DFT results

* Sn3PbTe4 [Pm-3m]: r2SCAN meta-GGA mass density 6.752 g/cc, avg. NN distance rNN 3.208 Å, lattice parameter a 6.415 Å, mean Sn-site bond distance (CN = 6) 3.208 Å
* Sc4ZnC2Sb [P-6m2]: r2SCAN meta-GGA main component Vzz of the EFG tensor at Sb -34.5 ×10²¹ V/m², electric field gradient asymmetry η at the antimony nucleus 0.00, absolute value of the nuclear quadrupole coupling constant of antimony 453 MHz, frequency of the uppermost Sb NQR line 136 MHz
* Rb3Dy3TeS8 [R-3m]: r²SCAN+rVV10 shifted to the HSE06 gap refractive index in the long-wavelength limit 2.42, ε_inf 5.84, n at 589 nm 2.70, double refraction at long wavelengths 0.244, Δn at 589 nm 0.420, E_onset (direct absorption, α = 1/μm) 2.64 eV
* WC-type niobium nitride [P-6m2]: HSE06 hybrid DFT theoretical energy band gap 0.00 eV [experiment: NbN (phase not stated): band gap = 0 eV (a metal, no gap)]
* Sr3Mg2In7 [R-3m]: r2SCAN meta-GGA real permittivity ε′ at 633 nm -11, ε2 at 633 nm 18
* La3Pt4 [R-3], (10-11)-oriented surface, terminated by a half layer of Pt, with Pt and La beneath: r2SCAN meta-GGA direction-averaged surface stress (tensile positive) 1.3 N/m
* Cs2Al2O3F2 [C2/m]: HSE06 hybrid DFT theoretical energy band gap 6.00 eV
* CaAu6Bi2 [P3m1]: r²SCAN+rVV10 hyperbolic bandwidth 0.00 eV, C*ab 2, CIE L* 81, color coordinate a* -2, colour coordinate b* 1, plasma energy (minimum over polarisation directions) 1.79 eV
* perovskite LuGaO3 [Pnma], at 600 K: r2SCAN meta-GGA third-order force as a percentage of the second-order force for classical thermal displacements 20, percent of heat-carrying phonon scattering due to four-phonon processes 14, tunnelling contribution as a percentage of thermal conductivity 22
* PdRhTeO6 [P-31c]: r2SCAN meta-GGA shortest Te–O distance 1.95 Å, shortest Rh–O distance 2.00 Å, shortest Pd–O distance 2.16 Å
* TaWMo2Se8 [P-6m2], Mo-site Hf, 1/6 substitution: r²SCAN+rVV10 lattice parameter a 3.375 Å, c-axis lattice parameter 26.05 Å, mean dopant–neighbour distance over the 6 closest atoms 2.631 Å, relative variation of the volume per atom 1.413 %
* AuBiOTe [P4/nmm], using the AgBiOTe cell parameters: MACE-MPA-0 (machine-learned potential) (remark: without LO-TO splitting) ω_max(Γ) 352 cm⁻¹